compound  symmetry  system  functional  remark  result
InZr$_{2}$HfC  P4/mmm  -  r²SCAN  -  states at Fermi level with spin-orbit coupling 0.47 per eV per atom
AgRb$_{2}$Br$_{2}$Cl$_{2}$  Pmm2  -  r2SCAN+rVV10 shifted to the HSE06 gap  -  refractive index at 589 nm (along a) 1.61; refractive index at 589 nm (along b) 1.53; refractive index at 589 nm (along c) 1.73
amorphous W80N20  -  -  r²SCAN  a learned potential made the glass; this method failed its lab check  total thermal conductivity at 300 K 4.83 W/(m K); electronic thermal conductivity at 300 K 4.25 W/(m K); vibrational thermal conductivity at 300 K 0.59 W/(m K)
Na3Cr3SiSe8  R-3m  -  r²SCAN  -  mean spins with what they induce (Cr) 3 μB
InCo$_{4}$Ti$_{5}$  P4/mmm  -  r²SCAN  -  electrons per atom (filled shells, Ti 3d) 2.9; band centre from the Fermi level (filled shells, Ti 3d) -2.10 eV; electrons per atom (filled shells, Co 3d) 7.8; band centre from the Fermi level (filled shells, Co 3d) -2.64 eV; electrons per atom (filled shells, In 5s) 1.1; band centre from the Fermi level (filled shells, In 5s) -6.21 eV
UNI  P4/nmm  -  HSE06  -  computed least direct gap 1.26 eV
ZnCa$_{4}$O$_{5}$  I4  applied [001]–[110] shear of +5.4%  vdW-DF3-opt1  -  computed band gap 3.11 eV
PuTlBr$_{4}$  C2/m  -  r2SCAN+rVV10  -  mean Bader charge (Tl) 0.71 e; mean Bader charge (Pu) 1.91 e; mean Bader charge (Br) -0.66 e
Ni$_{3}$Si$_{2}$  Pnma  -  r²SCAN  -  reflectance (450 nm) 40 %; reflectance (550 nm) 54 %; reflectance (633 nm) 59 %; reflectance (650 nm) 60 %
FeCoSn2  P2/m  -  r²SCAN  -  elastic constant (C44) 53.2 GPa; elastic constant (C55) 43.4 GPa; elastic constant (C66) 55.1 GPa; elastic constant (C15) 0.0 GPa; elastic constant (C25) -3.7 GPa; elastic constant (C35) 7.7 GPa
Al$_{4}$NiPt$_{2}$Rh  Cmmm  -  BLYP  doubtful: it includes the strain energy of another functional's geometry  formation energy -0.85 eV per atom
Al$_{4}$W(0 4 1) surface  Cm  -  r²SCAN  -  surface energy 1.60 J/m²
Cd$_{2}$MgPClI$_{2}$  Pm  -  MACE-MPA-0 (machine-learned potential)  -  lowest optical phonon at the zone centre (negative if imaginary) 34.14 cm⁻¹
Al$_{5}$La$_{3}$S$_{12}$  Ia$\bar{3}$d  -  r²SCAN  -  shear modulus 38.1 GPa; Young's modulus 98.6 GPa; Poisson ratio 0.29; density 3.55 g/cm³; hydrostatic bulk modulus 79.8 GPa; universal anisotropy index 0.06
Ni$_{6}$Si$_{2}$P  P$\bar{6}$2m  -  r²SCAN  -  permittivity at 633 nm (ε1) -3.7; permittivity at 633 nm (ε2) 26
Ti4Pt2O  Fd-3m  -  r²SCAN  -  formation energy -1.47 eV per atom
Zr$_{4}$O$_{4}$TeS$_{3}$  I4mm  -  rev-vdW-DF2  -  hole mass (harmonic mean over directions) 0.539 m_e; median energy of the optical transitions 4.371 eV
SnRuZrMg  F$\bar{4}$3m  -  r2SCAN shifted to the HSE06 gap  -  refractive index at long wavelengths 4.34; electronic permittivity 18.9; refractive index at 589 nm 6.23; onset of direct absorption at 1 per μm 1.51 eV; computed onset above band gap 0.20 eV; onset of direct absorption at 10 per μm 2.10 eV
In$_{3}$Rh$_{2}$NiY$_{3}$  P$\bar{6}$2m  -  r²SCAN  -  field gradient Vzz (Y) -3.43 ×10²¹ V/m²; field gradient's asymmetry (Y) 0.80; field gradient Vzz (Ni) 2.28 ×10²¹ V/m²; field gradient's asymmetry (Ni) 0.00; quadrupole coupling size (Ni) 8.95 MHz; highest NQR line (Ni) 4.47 MHz
a-Ta$_{0.7}$Y$_{0.3}$O$_{2.2}$/SiGe  -  -  dielectric-dependent PBE0  a learned potential made the glass; this method failed its lab check  computed insulator gap 5.855 eV
RhCo$_{3}$La$_{2}$As$_{4}$  P$\bar{4}$m2  -  r²SCAN  -  largest spin moment within a sphere 1.48 μB
Al$_{2}$Ga$_{4}$N$_{5}$Sb  Cm  -  TASK  doubtful  density of states within about 0.4 eV of the Fermi level 0.150 states/eV per atom
BaCu6Ge2S8  Pbcm  S vacancy, site 4d at 0.42 0.77 0.25  DD-RSH-CAM  further charges may be stable  transition level above valence band (0/-2) 2.28 eV; transition level below conduction band (0/-2) 0.30 eV
C$_{15}$H$_{22}$O$_{3}$  P1  -  r2SCAN+rVV10 shifted to the HSE06 gap  -  onset of direct absorption at 1 per μm 4.92 eV; computed onset above band gap 0.03 eV; onset of direct absorption at 10 per μm 4.99 eV; direct absorption at 589 nm 0.00 per μm; efficiency of an ideal solar cell 0.5 μm thick by direct absorption 0.0 %
AlPO$_{4}$  P2$_{1}$  -  DD-RSH-CAM  -  computed excess of the least direct gap over the band gap by DD-RSH-CAM 0.00 eV
Mg5Al  P1  -  r²SCAN  -  nearest neighbours (Mg–Al) 3.02 Å; nearest neighbours (Mg–Mg) 3.02 Å
a-Ta$_{25.3}$Ti$_{3.8}$O$_{70.9}$  -  -  r2SCAN+rVV10  a learned potential made the glass  electronic dielectric constant 4.44; static dielectric constant 23.5
Co$_{3}$Ag$_{3}$Se$_{5}$S  Cm  -  r2SCAN+rVV10  -  formation energy -0.27 eV per atom
C6H4FNO2  P-1  at 1.5 GPa  r2SCAN+D3(BJ)-ATM  -  volume 9.2 Å³ per atom
TaRuMgO$_{6}$  P4$_{2}$nm  -  r²SCAN  -  Neel temperature 115 K; mean field temperature 156 K; Curie Weiss temperature -147 K; magnon bandwidth 30 meV; fastest magnon speed 12 km/s
a-ZnSnO$_{3}$  -  Si$_{Zn}$ defect, site-averaged  r²SCAN  the same calculation in HSE06 failed its lab check; a learned potential made the glass; only 3 of 6 sites gave a value  transition level above valence band (+2/0) 1.89 eV
NiCuF$_{8}$  Imm2  -  derived from the RPA on formation and cohesion (on r2SCAN's orbitals)  -  formation energy per F atom by the RPA -1.34 eV